Calculated properties

compound	space group	functional	remark	result
GaN–Al0.8Hf0.2O1.16N0.29 interface	-	r2SCAN with hybrid band edges	a learned potential made the glass; this method failed a lab check: barrier for electrons	conduction band step from GaN to Al0.8Hf0.2O1.16N0.29 2.015 eV
hexagonal Sc4SiN2S	P-6m2	r²SCAN	-	worst-axis resistivity scaling figure of merit ρ_0 × λ 269 ×10⁻¹⁶ Ω m²